DFT results

Within r2SCAN, the (101) surface of NiPd2 [I4/mmm] (ending in half a plane of Ni over Pd) is found to have a directionally averaged tensile surface stress of 2.0 N/m.
The (112) surface of D022 NbPd3 [I4/mmm] (ending in NbPd3 over NbPd3) was studied in r2SCAN, where its directionally averaged tensile surface stress equals 2.3 N/m.
Within r²SCAN+rVV10, the (110) surface plane of ordered HgTe0.5S0.5 [P-4m2] (a half layer of Hg termination above TeS) is found to have a directionally averaged tensile surface stress of 0.4 N/m.
Within r2SCAN, the (10-1) surface plane of Hf6N5 [C2/m] (Hf6N5 termination above Hf6N5) is found to have a directionally averaged tensile surface stress of 4.3 N/m.
The (103) surface plane of PrRh2Ge2 [I4/mmm] (Rh termination above Ge) was studied in r2SCAN, where its directionally averaged tensile surface stress equals -0.3 N/m.
The (110) surface plane of Th2Au [I4/mcm] (a half layer of Th termination above Th) was studied in r2SCAN, where its directionally averaged tensile surface stress equals 0.7 N/m.
The (210) surface plane of rocksalt SrTe (SrTe termination above SrTe) was studied in r²SCAN+rVV10, where its directionally averaged tensile surface stress equals 0.4 N/m.
Within r2SCAN, the (010) surface of KNaGeO3 [Pna21] (ending in K over O) is found to have a directionally averaged tensile surface stress of 0.2 N/m.
Within r2SCAN, the (21-31) surface plane of Y6AsO12 [R-3] (O termination above O and 2 O) is found to have a directionally averaged tensile surface stress of 2.0 N/m.
Within r2SCAN, the (001) surface plane of NbNiP2 [Pnma] (P termination above Ni) is found to have a directionally averaged tensile surface stress of 0.0 N/m.
Within r2SCAN, the (001) surface plane of La2RhN3 [Immm] (a half layer of RhN termination above La) is found to have a directionally averaged tensile surface stress of 2.1 N/m.
The (101) surface plane of TaPd [P4/nmm] (Ta termination above Pd) was studied in r2SCAN, where its directionally averaged tensile surface stress equals 2.0 N/m.
The (31-1) surface plane of Ti2V2C3 [C2/m] (V termination above Ti2C3) was studied in r2SCAN, where its directionally averaged tensile surface stress equals 2.7 N/m.
The (100) surface plane of MgB4 [Pnma] (MgB termination above 2 B) was studied in r2SCAN, where its directionally averaged tensile surface stress equals -2.1 N/m.
Within r2SCAN, the (110) surface plane of BaHg [Pm-3m] (BaHg termination above BaHg) is found to have a directionally averaged tensile surface stress of 0.4 N/m.
Within r2SCAN, the (110) surface plane of antiperovskite Yb3SnO (a half layer of Yb termination above YbSnO) is found to have a directionally averaged tensile surface stress of 0.3 N/m.
The (101) surface plane of TiRhSi [Pnma] (TiSi termination above Ti) was studied in r2SCAN, where its directionally averaged tensile surface stress equals 1.3 N/m.
The (101) surface of Ca2CuO3 [Immm] (ending in Ca over O) was studied in r2SCAN, where its directionally averaged tensile surface stress equals -0.8 N/m.
Within r2SCAN, the (0001) surface of Ag6CoF12 [R-3] (ending in 3 F over 3 F and 3 Ag) is found to have a directionally averaged tensile surface stress of 0.5 N/m.
The (101) surface of RbPrTe4 [P4/nbm] (ending in Te over Te) was studied in r²SCAN+rVV10 (remark: 4f levels left out), where its directionally averaged tensile surface stress equals 0.6 N/m.
The (10-10) surface plane of SrPdP [P63/mmc] (P (out of PdP) termination above Pd (out of PdP) and 2 Sr) was studied in r2SCAN, where its directionally averaged tensile surface stress equals 0.0 N/m.
Within r2SCAN, the (10-10) surface plane of Li5In4 [P-3m1] (Li2In termination above LiIn2) is found to have a directionally averaged tensile surface stress of 0.6 N/m.
The (001) surface plane of EuCu2Sn2 [C2/m] (Sn termination above Cu) was studied in r2SCAN, where its directionally averaged tensile surface stress equals -0.4 N/m.
The (010) surface plane of Ba3Ti2O7 [Fmm2] (BaO termination above TiO2) was studied in r2SCAN, where its directionally averaged tensile surface stress equals 1.3 N/m.